Simulation summary

Within r2SCAN, the (010) orthorhombic CoMn3 surface (Cmcm) is found to have a surface energy of 1.88 J/m2.
Within r2SCAN, ScPt8 (I4/mmm) is found to have a mean Bader basin volume (Sc) of 8.8 Å³ and a mean Bader basin volume (Pt) of 16.3 Å³.
orthorhombic Al6Ru2Nb (Fmmm) was studied in PBEsol+DMFT, where its largest lasting moment of a d shell in the paramagnet equals 0.685 μB, its largest instantaneous moment of a d shell equals 1.855 μB and its mass enhancement of the quasiparticles equals 1.358.
non-crystalline Te-Se-Ge (37 at.% Se and 12 at.% Ge, balance Te) was studied in r2SCAN with HSE06's shift (remark: a learned potential made the glass; this method failed a lab check: Tauc gap, between like materials), where its computed Tauc gap equals 0.844 eV.
Within r2SCAN+SOC, beta-tungsten disilicide (remark: The undoped crystal's own electrons and holes change the coefficient by 10 μV/K or more up to 10¹⁹ per cm³ at 300 K, up to 10²⁰ at 600 K and up to 10²⁰ at 900 K, and the second set's often at heavier doping and lower temperature too. Those values, of which some even have their sign reversed, hang on the gap, and on giving electrons and holes the same relaxation time. HSE06 gives these bands a gap of 0.41 eV) is found to have a undoped carriers of each sign (300 K) of 3e+18 per cm³, a undoped carriers of each sign (600 K) of 2.4e+19 per cm³ and a undoped carriers of each sign (900 K) of 7.5e+19 per cm³.
Within r2SCAN+SOC, monoclinic CoMnP6 (C2/m) is found to have an orbital moments (spins along b, Co) of 0.003 μB.
Ba2CuZn3Ge4 (P-4m2) was studied in r2SCAN, where its nearest neighbours (Cu–Ge) equals 2.59 Å, its nearest neighbours (Zn–Ge) equals 2.59 Å and its nearest neighbours (Ba–Ge) equals 3.42 Å.
Within r2SCAN, monoclinic Mg3BaGeN4 (Cm) (remark: signs depend on the cell's orientation) is found to have a piezoelectric strain coefficient (d11) of -1.0 pC/N, a piezoelectric strain coefficient (d12) of 0.2 pC/N, a piezoelectric strain coefficient (d13) of 1.4 pC/N, a piezoelectric strain coefficient (d15) of -2.9 pC/N, a piezoelectric strain coefficient (d24) of -4.7 pC/N and a piezoelectric strain coefficient (d26) of -0.3 pC/N.
Within r2SCAN, monoclinic NiHf2Si2 (C2/m) is found to have an elastic constant (C44) of 118 GPa, an elastic constant (C55) of 102 GPa, an elastic constant (C66) of 110 GPa, an elastic constant (C15) of -13.2 GPa, an elastic constant (C25) of 15.1 GPa and an elastic constant (C35) of 9.4 GPa.
Within r2SCAN, FrMgAlF6 (Imma) is found to have a computed least direct gap of 7.89 eV, a computed band gap with spin-orbit coupling of 7.74 eV and a computed least direct gap with spin-orbit coupling of 7.74 eV.
rhombohedral Al2W3V3 (R32) was studied in r2SCAN+SOC, where its orbital moments (spins along c, W) equals -0.004 μB and its orbital moments (spins along a, W) equals -0.006 μB.
Within optPBE-vdW, tetragonal CuWTi (P4/nmm) is found to have a volume of 15.0 Å³/atom.
Within r2SCAN, rhombohedral AlInZn3O6 (R3m) (at 600 K) is found to have a cubic forces at classical thermal displacements percent of harmonic of 25, a four phonon percent of heat carrying phonons scattering of 14 and a tunnelling percent of conductivity of 4.
Within r2SCAN, orthorhombic FeCa3N3 (Cmcm) is found to have a mean Bader basin volume (Ca) of 12.9 Å³, a mean Bader basin volume (Fe) of 15.8 Å³ and a mean Bader basin volume (N) of 17.3 Å³.
Within r2SCAN, Gd on Si(001) is found to have an interface energy of -2.05 J/m².
monoclinic ordered La3PTe1.5Se0.5 (C2/m) was studied in r2SCAN+rVV10 (remark: metallic, and in good metals electrons carry most of the heat), where its bulk over shear modulus equals 1.82, its longitudinal sound speed equals 4.37 km/s, its transverse sound speed equals 2.46 km/s, its mean sound speed equals 2.74 km/s, its Debye temperature equals 260 K and its minimum lattice thermal conductivity equals 0.53 W/(m K).